First-principles data

rhombohedral GaCu7La6O14 (space group #148) by GGA-PBEsol => unit cell volume (hexagonal axes, 84 atoms) 1394 Å³, volume per atom 16.59 Å³
rhombohedral Cu16YGd15O48 (space group #146) by HSE => volume of the unit cell (hexagonal axes, 240 atoms) 2597 Å³, volume per atom 10.82 Å³
tetragonal Rb2PBr5 (space group #107) by r²SCAN => unit cell volume 573.6 Å³, number of formula units Z 2, volume per atom 35.85 Å³
rhombohedral lithium thiogallate (space group #160) by MACE-MPA-0 (machine-learned potential) => cell volume (hexagonal axes) 217.7 Å³, number of atoms in the cell 12, volume per atom 18.14 Å³